{"compound": "rhombohedral PbZnSeTe", "space_group": "R3m", "method": "GGA-PBE", "cell volume V (hexagonal axes, 12 atoms) [Å³]": 364.5}
{"compound": "BaPtAu4", "space_group": "Cmmm", "method": "HSE", "volume of the unit cell [Å³]": 259.2, "number of formula units Z": 2, "volume per atom [Å³]": 21.60}
{"compound": "monoclinic Al2TaNbO8", "space_group": "Cm", "method": "GGA-PBEsol", "conventional cell volume [Å³]": 284.6, "number of atoms in the cell": 24}
{"compound": "trigonal Ba2PbScTi2O9", "space_group": "P-3m1", "method": "HSEsol", "volume of the unit cell [Å³]": 189.2, "number of atoms in the cell": 15, "volume per atom [Å³]": 12.62}
{"compound": "orthorhombic Zr2TiAg3Zn3In3", "space_group": "Cmm2", "method": "GGA-PBEsol", "volume of the conventional unit cell [Å³]": 427.9, "number of atoms in the cell": 24}
{"compound": "rhombohedral Pb2SnHg2Te5", "space_group": "R3m", "method": "r²SCAN", "cell volume V (hexagonal axes, Z = 3) [Å³]": 949.5}
{"compound": "MnP-type nickel monosilicide", "space_group": "Pnma", "method": "GGA-PBEsol", "volume of the unit cell (8 atoms) [Å³]": 94.55}
{"compound": "rutile hafnium oxide", "method": "MACE-MPA-0+D3(BJ) (machine-learned potential)", "unit-cell volume (Z = 2) [Å³]": 75.44}
{"compound": "LaCuAl2Ga", "space_group": "Fmm2", "method": "HSE", "unit cell volume [Å³]": 388.7, "number of atoms in the cell": 20, "volume per atom [Å³]": 19.43}
{"compound": "Ag2CoSnS4", "space_group": "I-42m", "method": "r2SCAN+rVV10", "remark": "not the ground state", "cell volume (16 atoms) [Å³]": 354.4}
{"compound": "tetragonal ZrTaC2", "space_group": "P4/mmm", "method": "PET-MAD-S 1.6 (machine-learned potential)", "unit cell volume (Z = 1) [Å³]": 48.08, "volume per atom [Å³]": 12.02}
{"compound": "tetragonal RbCaAs", "space_group": "P4/nmm", "method": "r2SCANh", "unit-cell volume [Å³]": 210.1, "number of atoms in the cell": 6, "volume per atom [Å³]": 35.02}
{"compound": "Pb2CdPtO6", "space_group": "Cmmm", "method": "r²SCAN", "conventional cell volume (Z = 2) [Å³]": 279.2, "volume per atom [Å³]": 13.96}
{"compound": "hexagonal In2TeSe", "space_group": "P63mc", "method": "vdW-DF2", "cell volume V [Å³]": 306.3, "number of formula units Z": 2, "volume per atom [Å³]": 38.29}
{"compound": "YCu3O6", "space_group": "Ia-3", "method": "r²SCAN", "volume of the unit cell [Å³]": 913.6, "number of atoms in the cell": 80}
{"compound": "Cs2SCl4IBr", "space_group": "I4mm", "method": "r²SCAN", "volume of the unit cell [Å³]": 596.1, "number of formula units Z": 2}
{"compound": "zinc-blende ZnS", "space_group": "F-43m", "method": "PET-MAD-S 1.6 (machine-learned potential)", "cell volume V (Z = 4) [Å³]": 156.6}
{"compound": "monoclinic LuNbS4", "space_group": "C2/c", "method": "r²SCAN", "cell volume (24 atoms) [Å³]": 503.7}
{"compound": "tetragonal K2Li4O3", "space_group": "I4/mmm", "method": "r2SCAN+rVV10", "volume of the unit cell [Å³]": 201.1, "number of atoms in the cell": 18}
{"compound": "In7P4Sb3", "space_group": "R3m", "method": "r²SCAN", "unit cell volume (hexagonal axes, Z = 3) [Å³]": 1244}
{"compound": "CsKI2", "space_group": "R-3m", "method": "r2SCAN+rVV10", "volume of the unit cell (hexagonal axes) [Å³]": 591.8, "number of formula units Z": 3}
{"compound": "AlBP2", "space_group": "Cm", "method": "PET-OMAD-S (machine-learned potential)", "cell volume (24 atoms) [Å³]": 372.9, "volume per atom [Å³]": 15.54}
{"compound": "cubic Rh2GaGe", "space_group": "Fm-3m", "method": "optB88-vdW", "volume of the unit cell [Å³]": 229.4, "number of atoms in the cell": 16}
{"compound": "triclinic Tl(IO3)(SeO4)", "space_group": "P-1", "method": "r2SCAN+rVV10", "cell volume (40 atoms) [Å³]": 585.6}
{"compound": "monoclinic CuC2N2Te2", "space_group": "C2/m", "method": "DFT-LDA", "unit cell volume (14 atoms) [Å³]": 273.4, "volume per atom [Å³]": 19.53}
{"compound": "Ba4Zn4Pb3Sb4", "space_group": "P-42m", "method": "r²SCAN", "volume of the conventional unit cell (15 atoms) [Å³]": 500.2, "volume per atom [Å³]": 33.35}
{"compound": "C2GeSi7", "space_group": "Imm2", "method": "PET-OMat-S (machine-learned potential)", "cell volume [Å³]": 326.2, "number of atoms in the cell": 20, "volume per atom [Å³]": 16.31}
{"compound": "orthorhombic Ba3S", "space_group": "Cmme", "method": "r2SCAN+D3(BJ)", "unit cell volume [Å³]": 701.1, "number of atoms in the cell": 16}
{"compound": "trigonal Y3AsTe2", "space_group": "P-3m1", "method": "r²SCAN", "cell volume [Å³]": 166.3, "number of formula units Z": 1}
{"compound": "Y4P3Sb", "space_group": "Cmmm", "method": "HSE", "unit cell volume [Å³]": 390.1, "number of formula units Z": 2}
{"compound": "stannite CuZn2InS4", "space_group": "I-42m", "method": "r²SCAN", "cell volume V [Å³]": 325.9, "number of formula units Z": 2, "volume per atom [Å³]": 20.37}
{"compound": "triclinic TlInP2S6", "space_group": "P-1", "method": "r2SCAN+rVV10", "unit-cell volume [Å³]": 472.0, "number of atoms in the cell": 20}